Simulation summary

Experiment gives OsP2 (Pnnm) a formation enthalpy of -31.5 kcal/mol (298 K). We ran PBE+D3 on marcasite-type osmium diphosphide and found that its formation energy is -0.61 eV/atom.